Calculated properties

Crystal & Symmetry & Method & Remark & Result \\
\hline
marinite Li$_2$Mn(SO$_4$)$_2$ & - & r2SCAN+U & - & average phonon frequency of the Li atoms 373 cm^-1; average phonon frequency of the Mn atoms 181 cm^-1; average phonon frequency of the S atoms 692 cm^-1; average phonon frequency of the O atoms 510 cm^-1 \\
CoCrWO$_6$ & P4$_2$nm & r2SCAN+U shifted to the HSE06 gap & - & theoretical optical absorption onset relative to E$_g$ 0.33 eV; E$_{onset}$ (direct absorption, α = 10/μm) 3.29 eV; absorption coefficient at 589 nm from direct transitions 0.00 per μm; ideal PCE at 0.5 μm absorber thickness (direct transitions only) 9.8 % \\
Ca$_2$Fe$_2$O$_7$ & Fd$\bar{3}$m & r2SCAN+U & - & Ca 3d partial density of states at the Fermi level per eV per Ca atom 0.024; Fe 3d partial density of states at the Fermi level per eV per Fe atom 0.10; O 2p partial density of states at the Fermi level per eV per O atom 0.16 \\
Ba$_2$PdAg & P2$_1$/m & DFT-r2SCAN & metallic, and in good metals electrons carry most of the heat & Pugh's ratio B/G 2.10; speed of sound (longitudinal) 2.70 km s⁻¹; transverse speed of sound 1.46 km s⁻¹; average sound velocity 1.63 km s⁻¹; Debye characteristic temperature 150 K; κ$_{min}$ 0.30 W/(m·K) \\